Calculated properties

## Y6SbSe5 [C2/m]
r2SCAN+rVV10 results
VLT (10 nm film): 79 %
hyperbolic bandwidth: 0.00 eV
avg. Im ε_inter for λ from 800 to 2500 nm: 16

## Sr3CaPd [C2/m]
DFT-r2SCAN results
VLT (10 nm film): 59 %
hyperbolic bandwidth: 0.00 eV
avg. Im ε_inter for λ from 800 to 2500 nm: 30

## monoclinic Hf3N6ScZr2 [C2/m]
DFT-r2SCAN results
VLT (10 nm film): 65 %
hyperbolic bandwidth: 0.00 eV
avg. Im ε_inter for λ from 800 to 2500 nm: 37

## tetragonal Au2Ba3Zn [P4/mmm]
DFT-r2SCAN results
VLT (10 nm film): 50 %
hyperbolic bandwidth: 0.00 eV
avg. Im ε_inter for λ from 800 to 2500 nm: 14

## hexagonal Au2La [P6/mmm]
DFT-r2SCAN results
VLT (10 nm film): 45 %
hyperbolic bandwidth: 0.00 eV
avg. Im ε_inter for λ from 800 to 2500 nm: 34